Crystal  Space group  Method  Result
wurtzite silicon carbide  -  non-SCC DFTB (tight binding)  conventional cell volume 42.23 Å³; number of formula units Z 2; volume per atom 10.56 Å³
Ni2Al  C2/m  r2SCAN  conventional cell volume (12 atoms) 134.8 Å³
RbNaCdSe2  #119  PBEsol+D3  conventional cell volume 281.9 Å³; number of formula units Z 2
NbGa  #63  PBEsol  conventional cell volume 129.4 Å³; number of atoms in the cell 8